## As$_{4}$BaIn$_{4}$Sr (P$\bar{3}$m1)
DFT-PBE results
cell volume V (10 atoms): 303.9 Å³
volume per atom: 30.39 Å³

## SnGeSi6O16 (C2/m)
DFT-PBEsol results
volume of the unit cell: 413.6 Å³
number of formula units Z: 2

## Cu5O4F (P21/m)
r²SCAN+rVV10 results
unit-cell volume: 244.0 Å³
number of atoms in the cell: 20

## Ag$_{5}$Sc$_{6}$ (Immm)
DFT-r2SCAN results
conventional cell volume: 462.7 Å³
number of formula units Z: 2

## AgBa$_{2}$IrN (P4/mmm)
MACE-MPA-0 (machine-learned potential) results
unit cell volume (Z = 1): 135.2 Å³

## C$_{6}$CaCrFe$_{2}$Y$_{2}$ (Amm2)
DFT-r2SCAN results
cell volume (Z = 2): 305.0 Å³

## matlockite-type BaClF (P4/nmm)
rev-vdW-DF2 results
unit cell volume (6 atoms): 138.5 Å³
volume per atom: 23.09 Å³

## chalcopyrite GaLiTe$_{2}$
PBE+D3 results
unit-cell volume (16 atoms): 479.6 Å³

## BiTe$_{2}$Y$_{3}$ (Immm)
r²SCAN+rVV10 results
unit cell volume (Z = 2): 355.9 Å³

## trirutile O$_{6}$V$_{2}$W
DFT-r2SCAN results
unit-cell volume: 189.4 Å³
number of atoms in the cell: 18

## GaSrZn (P$\bar{6}$m2)
DFT-r2SCAN results
unit cell volume: 74.43 Å³
number of atoms in the cell: 3

## Cl$_{2}$HgO$_{2}$PbSn (Cm)
mBEEF results
cell volume (14 atoms): 325.9 Å³

## MoSe$_{4}$W (P$\bar{6}$m2)
rev-vdW-DF2 results
volume of the conventional unit cell: 123.6 Å³
number of formula units Z: 1

## CoGaMnO$_{4}$ (Imma)
r²SCAN+U+rVV10 results
volume of the unit cell (28 atoms): 295.1 Å³

## BaSrSi (F-43m)
MS-PBEl results
cell volume (12 atoms): 490.5 Å³

## Ba2MgS2Br2 (I4/mmm)
SevenNet-0 (machine-learned potential) results
unit-cell volume (Z = 2): 429.0 Å³

## CsCl-type AgMg
DFT-r2SCAN results
unit cell volume (Z = 1): 35.93 Å³
volume per atom: 17.97 Å³

## PbSnCl4 (R-3m)
DFT (LDA) results
cell volume (hexagonal axes): 491.6 Å³
number of atoms in the cell: 18

## Fe$_{2}$NbPScSi (P4/nmm)
DFT-r2SCAN results
conventional cell volume (Z = 2): 172.0 Å³

## S$_{2}$SeSn$_{4}$Te (Cm)
DFT-HSE06 results
cell volume (16 atoms): 447.2 Å³

## O$_{3}$SrZr (R3m)
WC results
unit-cell volume (hexagonal axes): 212.6 Å³
number of atoms in the cell: 15

## Ac2BrF5 (P-3m1)
DFT-r2SCAN results
volume of the conventional unit cell (16 atoms): 301.6 Å³
volume per atom: 18.85 Å³

## CoO$_{6}$Pd$_{2}$Zr (P1)
r²SCAN+U results
conventional cell volume (20 atoms): 223.6 Å³

## Au (Pm$\bar{3}$n)
r²SCAN+rVV10 results
cell volume (8 atoms): 142.7 Å³

## Cl$_{4}$Pd (I4$_{1}$md)
HSE03 results
cell volume V: 477.6 Å³
number of formula units Z: 4

## As$_{2}$Ga$_{5}$P$_{2}$Sb (C2)
PBEsol+D3(BJ) results
volume of the conventional unit cell: 447.1 Å³
number of formula units Z: 2

## GeWTe3 (P312)
r²SCAN+rVV10 results
volume of the conventional unit cell (60 atoms): 1625 Å³
volume per atom: 27.09 Å³

## AgScF4 (P21/c)
r²SCAN+rVV10 results
volume of the conventional unit cell (12 atoms): 166.2 Å³
volume per atom: 13.85 Å³

## BiCuHN (R3m)
DFT (LDA) results
volume of the unit cell (hexagonal axes, Z = 3): 154.9 Å³

## I$_{6}$In$_{2}$Th (P2$_{1}$/c)
r²SCAN+rVV10 results
conventional cell volume (Z = 2): 762.3 Å³
volume per atom: 42.35 Å³

## cubic antiperovskite Ca3GeO (Pm-3m)
rev-vdW-DF2 results
cell volume: 103.7 Å³
number of formula units Z: 1
volume per atom: 20.74 Å³

## AsPd$_{2}$Te$_{3}$ (P$\bar{3}$m1)
DFT-PBEsol results
cell volume: 269.2 Å³
number of atoms in the cell: 12